DFT results

When scandium gallium nitride (Sc5GaN6) (P2/m) is calculated with SevenNet-l3i5+D3(BJ) (machine-learned potential), the minimum optical phonon frequency ω_min at the Γ point (imaginary modes negative) is 85.10 cm-1.
When CdHgSeTe (R3m) is calculated with PET-OMat-S (machine-learned potential), the minimum optical phonon frequency ω_min at the Γ point (imaginary modes negative) is 27.70 cm-1.
We ran PBEsol on InCu2Sn intermetallic (P-6m2) and found that its minimum optical phonon frequency ω_min at the Γ point (imaginary modes negative) is 117.3 cm-1, its 300 K lattice-scattering resistivity in the basal plane is 5.224 uOhm cm, its phonon-limited electrical resistivity ρ_c at 300 K is 8.057 uOhm cm, its electron-phonon coupling parameter is 0.334 and its conduction-electron mean free path at 300 K is 16.45 nm.
We ran r2SCAN on β-Sn (I41/amd) (+3% biaxial strain in the (001) plane) and found that its minimum optical phonon frequency ω_min at the Γ point (imaginary modes negative) is 41.32 cm-1.
When HfSiC2 (P3m1) is calculated with PBEsol, the minimum optical phonon frequency ω_min at the Γ point (imaginary modes negative) is 161.0 cm-1, the direction-averaged optical dielectric constant is 11.92 and the mean long-wavelength refractive index is 3.452.
We ran PET-OMat-S (machine-learned potential) on magnesium zinc telluride (MgZnTe2) (P3m1) and found that its minimum optical phonon frequency ω_min at the Γ point (imaginary modes negative) is 37.12 cm-1, its orientation-averaged phonon thermal conductivity at 300 K is 7.627 W m-1 K-1, its phonon thermal conductivity perpendicular to the c-axis at 300 K is 7.660 W m-1 K-1, its lattice thermal conductivity κ_L along c at 300 K is 7.561 W m-1 K-1 and its isotopically pure lattice thermal conductivity κ_pure at 300 K, averaged over x, y and z is 7.884 W m-1 K-1.
We ran revPBE on hcp Hf and found that its minimum optical phonon frequency ω_min at the Γ point (imaginary modes negative) is 80.58 cm-1.
When NbRuNiAl intermetallic (P4mm) is calculated with MACE-MPA-0 (machine-learned potential), the minimum optical phonon frequency ω_min at the Γ point (imaginary modes negative) is 107.6 cm-1.
We ran PBEsol on La3ScN (Pm-3m) and found that its minimum optical phonon frequency ω_min at the Γ point (imaginary modes negative) is 73.52 cm-1, its electron-phonon coupling parameter is 0.689 and its conduction-electron mean free path at 300 K is 3.005 nm.
When tantalum hafnium carbide (TaHfC2) (P-3m1) is calculated with PBE, the minimum optical phonon frequency ω_min at the Γ point (imaginary modes negative) is 40.38 cm-1.
When Al2NP (Pmc21) is calculated with PBEsol, the minimum optical phonon frequency ω_min at the Γ point (imaginary modes negative) is 130.2 cm-1.
When trigonal BaSi2 (P-3m1) (+4.5% shear strain between [11-20] and [0001]) is calculated with r2SCAN, the minimum optical phonon frequency ω_min at the Γ point (imaginary modes negative) is 121.2 cm-1.
We ran PET-OMat-S (machine-learned potential) on PtPd2NiGe4 (Pm) and found that its minimum optical phonon frequency ω_min at the Γ point (imaginary modes negative) is 69.61 cm-1.
When cesium niobium fluoride (CsNbF6) (R-3) is calculated with PBEsol, the minimum optical phonon frequency ω_min at the Γ point (imaginary modes negative) is 50.36 cm-1.
We ran PBEsol on TaWCu2 (Fm-3m) and found that its minimum optical phonon frequency ω_min at the Γ point (imaginary modes negative) is 108.7 cm-1.
When TaVCN (P-6m2) is calculated with PBEsol, the minimum optical phonon frequency ω_min at the Γ point (imaginary modes negative) is 221.9 cm-1.
When TaVW2 intermetallic (P4/mmm) is calculated with PBEsol, the minimum optical phonon frequency ω_min at the Γ point (imaginary modes negative) is 138.8 cm-1, the 300 K lattice-scattering resistivity in the basal plane is 6.400 uOhm cm, the phonon-limited electrical resistivity ρ_c at 300 K is 6.516 uOhm cm, the electron-phonon coupling parameter is 0.407 and the conduction-electron mean free path at 300 K is 10.99 nm.
When tantalum molybdenum nitride (Ta2MoN3) (P-6) is calculated with MACE-MPA-0 (machine-learned potential), the minimum optical phonon frequency ω_min at the Γ point (imaginary modes negative) is 53.27 cm-1.
When strontium gallium tin hydride (SrGaSnH) (P3m1) (+1.6% biaxial strain in the (0001) plane) is calculated with MACE-MPA-0 (machine-learned potential), the minimum optical phonon frequency ω_min at the Γ point (imaginary modes negative) is 94.53 cm-1.
When SbAlN2 (R-3m) is calculated with PBEsol, the minimum optical phonon frequency ω_min at the Γ point (imaginary modes negative) is -105.8 cm-1.
When LuBr2 (Fm-3m) is calculated with PET-OMat-S (machine-learned potential), the minimum optical phonon frequency ω_min at the Γ point (imaginary modes negative) is 85.24 cm-1.
When Cu3Au-type PdCu3 is calculated with MEAM (force field), the minimum optical phonon frequency ω_min at the Γ point (imaginary modes negative) is 124.8 cm-1.
We ran PBEsol on NiCuAl2 intermetallic (P4/mmm) and found that its minimum optical phonon frequency ω_min at the Γ point (imaginary modes negative) is 83.82 cm-1, its 300 K lattice-scattering resistivity in the basal plane is 6.141 uOhm cm, its phonon-limited electrical resistivity ρ_c at 300 K is 6.411 uOhm cm, its electron-phonon coupling parameter is 0.248 and its conduction-electron mean free path at 300 K is 20.06 nm.
We ran PET-OMAD-S (machine-learned potential) on NbMo (P21/m) and found that its minimum optical phonon frequency ω_min at the Γ point (imaginary modes negative) is 166.0 cm-1.